Calculated properties

formula	space group	system	functional	remark	result
Ge-I	-	N on a lattice site paired with an interstitial O atom	HSE06 hybrid DFT	shallow levels aren't counted	q_max (most positive stable charge) 1 e; lowest stable net charge -1 e
wurtzite AlN	-	B dopant on an Al site paired with a B dopant on an Al site	HSE06 hybrid DFT	shallow levels aren't counted	q_max (most positive stable charge) 1 e
wurtzite GaN	-	As dopant on a N site paired with a C dopant on a Ga site	HSE06 hybrid DFT	As_N–C_Ga(+5) may not be converged; As_N–C_Ga can rearrange into a lower defect; shallow levels aren't counted	q_max (most positive stable charge) 5 e
α-Al2O3	-	Ga dopant on an Al site paired with a Zn dopant on an Al site	HSE06 hybrid DFT	shallow levels aren't counted	q_max (most positive stable charge) 1 e
monoclinic HfO2	-	Ba dopant on a Hf site paired with a S dopant on an O site	HSE06 hybrid DFT	Ba_Hf–S_O(+4) may not be converged; shallow levels aren't counted	q_max (most positive stable charge) 4 e
MgO	Fm-3m	B dopant on a Mg site paired with a Sc dopant on a Mg site	HSE06 hybrid DFT	shallow levels aren't counted	q_max (most positive stable charge) 2 e
ordered Hf0.5Zr0.5O2	Pc	Si dopant on a Hf site paired with an interstitial H atom, an ordered alloy	HSE06 hybrid DFT	shallow levels aren't counted	q_max (most positive stable charge) 1 e; lowest stable net charge -1 e